Simulation summary

r²SCAN gives Y2Sc3Ge4 (#62) a formation energy of -1.01 eV/atom. r²SCAN predicts that CuZn2(PO4)2 (P-1) has an energy above hull of 0.0 meV/atom, a cohesive energy of 4.79 eV/atom and a density of 4.44 g/cm³. r²SCAN gives Ca2Sn3 (P4/mbm) a permittivity at 633 nm (ε1) of -7.1 and a permittivity at 633 nm (ε2) of 17. r²SCAN gives GaAl3N2As2 (#156) a lowest optical phonon at the zone centre (negative if imaginary) of 61.78 cm⁻¹. r2SCAN+rVV10 gives Mo2C(010) deposited on InGaZnO4(11-20) (remark: this method failed a lab check: work of separation) a work of separation of 2.49 J/m². r²SCAN predicts that Na4IrO5 (#79) has a bulk modulus of 50 GPa. r²SCAN gives HoRuGe (#62) a states at the Fermi level per eV per atom of its element (Ho 5d) of 0.70, a states at the Fermi level per eV per atom of its element (Ru 4d) of 0.90, a states at the Fermi level per eV per atom of its element (Ge 4s) of 0.024 and a states at the Fermi level per eV per atom of its element (Ge 4p) of 0.49. r²SCAN gives NbRu6Al5 (#71) a phonon energy below which half of the resistivity at 77 K lies of 19 meV. r²SCAN gives Li3Y3ZrSe8 (#166) an energy above hull of 4 meV/atom, a cohesive energy of 4.75 eV/atom and a density of 4.61 g/cm³. r²SCAN gives a (0 0 1) slab of UWC2 (#62) (5.5 Å thick film) a surface energy of 3.16 J/m2. PET-MAD-S 1.6 (machine-learned potential) gives LaLuAg2Cu2Zn6 (Imm2) a transverse speed of sound in a polycrystal of 2.092 km/s and an elastic Debye temperature of 270.8 K. r²SCAN predicts that Sm2Co7B3 (P6/mmm) has an energy above hull of 56 meV/atom, a density of 8.78 g/cm³ and a net moment without 4f moments of 5.54 μB per formula unit.